Crystal  System  Functional  Remark  Defect formation energy E_f in the +1 charge state [eV]  Defect formation energy E_f in the 0 charge state [eV]
a-Ta2O5  Cl_O, mean over sites, Fermi level at the valence band's top, against Cl2 molecules and O2 molecules  HSE06  this method failed its lab check; a learned potential made the glass  -0.64  3.90